Computed values

- RhHf7(P2O7)8 (P1): r²SCAN (remark: the magnetic order is undecided) magnetic moment 1.00 μB per formula unit
- LiAm2RuO6 (P21/c): r²SCAN total spin moment 9.0 μB/formula unit
- YAgV3O8 (P3m1, No. 156): r²SCAN (remark: another spin order may be lower) total spin moment per formula unit 3.00 μB
- Hf3Au2N2 (P3m1, No. 156): r²SCAN total magnetic moment 0.00 μB per formula unit
- Na2PbNiF6 (C2/m): r2SCAN+U magnetic moment 0.00 μB per formula unit
- Sr2CuRuO6 (R-3, No. 148): r²SCAN net magnetic moment per f.u. 0.00 μB
- potassium tetrachloropalladate(II) (C2/m, No. 12): r2SCAN+rVV10 magnetic moment 0.00 μB per formula unit
- CoNi3Al4 (Im-3m): GGA-PBEsol total spin moment 0.57 μB/formula unit
- Mn5FeSi2 (P-4m2): r²SCAN net magnetic moment 1.4 μB per formula unit
- Cs12P4O3Se5S8 (P1, No. 1): r²SCAN total magnetic moment per formula unit 0.00 μB
- Mn3O2(PO4)2 (P-1, No. 2): r2SCAN+U (remark: the magnetic order is undecided) magnetic moment 0.00 μB/formula unit
- Mn8Co10NiPd (I4/mmm, No. 139): r²SCAN (remark: another spin order may be lower) total magnetic moment per formula unit 37.65 μB
- TiBiRu2O6 (R3, No. 146): vdW-DF-cx (remark: another spin order may be lower) net moment per formula unit 0.97 μB
- Y5HfN6 (C2/m, No. 12): r²SCAN magnetic moment per formula unit 0.00 μB
- LaAlFe2O6 (R32, No. 155): WC (remark: another spin order may be lower) net magnetic moment 5.99 μB/formula unit
- MgHgS2 (P-4m2): HSE06 total magnetic moment 0.00 μB/formula unit
- SrYCo2O6 (Imm2, No. 44): r²SCAN net magnetic moment 0.00 μB/formula unit
- Mn2RuGaN (P4/mmm, No. 123): WC (remark: another spin order may be lower) magnetic moment 4.00 μB per formula unit
- Ba4Zn2Ga (R-3m, No. 166): r²SCAN net magnetic moment 0.61 μB per formula unit
- YGeTe3 (R-3): r2SCAN+rVV10 total magnetic moment 0.00 μB/formula unit
- SrScAlTiO6 (P2_1/c, No. 14): r²SCAN total magnetization 0.00 μB per formula unit
- RaLaGaTiO6 (R3): r2SCANh magnetic moment per formula unit 0.00 μB
- magnesium hexafluorostannate (Fm-3m, No. 225): r2SCAN0 magnetic moment per formula unit 0.00 μB
- Na2Gd2Ti3O10 (I4/mmm, No. 139): r²SCAN magnetic moment 0.00 μB/formula unit